Simulation summary

Calculations on KTl$_2$InF$_4$ [Pm] with DFT (r2SCAN) yield a unit cell volume (Z = 1) of 169.5 Å³ and a volume per atom of 21.19 Å³. With hybrid DFT (HSE06), we obtain for CdSnGeO$_4$ [Pmc2$_1$] a unit-cell volume (14 atoms) of 183.5 Å³ and a volume per atom of 13.10 Å³. Calculations on Ba$_2$BiTaO$_6$ [Pmm2] with DFT (PBEsol) yield a volume of the conventional unit cell of 173.6 Å³, a number of atoms in the cell of 10 and a volume per atom of 17.36 Å³. With DFT (PBE), we obtain for KI [Fm$\bar{3}$m] a volume of the unit cell (8 atoms) of 371.3 Å³. With DFT (r2SCAN), we obtain for Ba$_5$Se$_4$Te [I4/m] a unit cell volume of 763.4 Å³ and a number of formula units Z of 2. Calculations on Ti$_5$Ge [Cmmm] with DFT (r2SCAN) yield a unit-cell volume (Z = 8) of 810.7 Å³. Calculations on K$_2$Na$_2$SiGeAs$_4$ [C2] with DFT (PBE) yield a unit-cell volume of 572.0 Å³, a number of atoms in the cell of 20 and a volume per atom of 28.60 Å³. Calculations on wurtzite AlN [P6$_3$mc] with r2SCAN+rVV10 yield a volume of the conventional unit cell of 41.48 Å³ and a number of formula units Z of 2. With DFT (r2SCAN), we obtain for Bi3(Se2O5)(SeO3)3F [P21] a cell volume of 751.2 Å³ and a number of formula units Z of 2. With DFT (PBEsol), we obtain for Nb$_2$Co$_4$Pt$_3$ [P$\bar{3}$m1] a unit-cell volume of 120.5 Å³ and a number of atoms in the cell of 9. With PET-OMAD-S (machine-learned potential), we obtain for low-temperature orthorhombic La$_2$CuO$_4$ (remark: doubtful: it relaxed to a cell whose proportions differ from the given one's by over 8%) a conventional cell volume of 388.9 Å³ and a number of formula units Z of 4. With SevenNet-l3i5 (machine-learned potential), we obtain for MnAg$_2$Sn [Fm$\bar{3}$m] a conventional cell volume (Z = 4) of 300.6 Å³. Calculations on Ni$_2$CoAl$_3$ [P4/mmm] with DFT (PBEsol) yield a volume of the unit cell (Z = 1) of 69.47 Å³ and a volume per atom of 11.58 Å³. Calculations on NbMoS$_4$ [P$\bar{6}$m2] with GFN1-xTB (tight binding) yield a unit cell volume (6 atoms) of 102.2 Å³. With r2SCAN+rVV10, we obtain for Pt2ScTe4I [P3m1] a volume of the conventional unit cell (Z = 1) of 226.3 Å³ and a volume per atom of 28.29 Å³. Calculations on CrAu$_4$ [I4/m] with DFT (PBEsol) (remark: not the ground state) yield a unit-cell volume (10 atoms) of 164.5 Å³ and a volume per atom of 16.45 Å³. Calculations on InBO$_2$ [R$\bar{3}$c] with DFT (r2SCAN) yield a unit-cell volume (hexagonal axes, 72 atoms) of 1165 Å³. Calculations on GeBi$_2$Po$_2$Te$_2$ [R$\bar{3}$m] with r2SCAN+D4 yield a volume of the conventional unit cell (hexagonal axes) of 704.5 Å³ and a number of atoms in the cell of 21. With PET-MAD-S 1.6+D3(BJ) (machine-learned potential), we obtain for Sn3PtS6Se2 [Cm] a volume of the unit cell (Z = 2) of 541.0 Å³ and a volume per atom of 22.54 Å³. With r2SCAN+rVV10, we obtain for Ni$_{24}$Ge$_7$S$_6$ [P1] a conventional cell volume of 485.1 Å³ and a number of atoms in the cell of 37. Calculations on YGaTe$_2$ [R$\bar{3}$m] with r2SCAN+rVV10 yield a volume of the conventional unit cell (hexagonal axes) of 367.9 Å³ and a number of formula units Z of 3. Calculations on Ta$_8$ZrNb [P$\bar{1}$] with hybrid DFT (HSE06) yield a cell volume of 185.2 Å³, a number of atoms in the cell of 10 and a volume per atom of 18.52 Å³. Calculations on π-Cr$_3$Ni$_2$N with DFT (r2SCAN) yield a volume of the unit cell (24 atoms) of 258.7 Å³. With r2SCAN+rVV10, we obtain for BiGeS$_4$ [C2/c] a unit cell volume (Z = 8) of 1138 Å³.